DFT results

Task: estimate the DFT-PBEsol result for LaAg2Al3 (space group P6/mmm, no. 191).
Answer: average volume per atom 19 A^3/atom

Q: What does DFT (r2SCAN) give for MnCoSb (space group Fm-3m, no. 225)?
A: The d ln μ/d ln V of the magnetic moment μ is 0.40 and the bulk modulus of elasticity is 100 GPa.

Task: estimate the DFT-PBEsol result for the (001) surface plane of CoPd2 (space group C2/m, no. 12) (17.8 Å film).
Answer: electronic DOS in a window of about ±0.2 eV centered on the Fermi energy 0.990 states/eV per atom, spin polarisation near the Fermi level -70.61 % and maximum spin magnetic moment on a single atom 2.069 μB

Q: What does hybrid DFT (HSE06) give for Li2MgFeF6 (space group P1, no. 1)?
A: The theoretical E_g (direct) is 4.39 eV.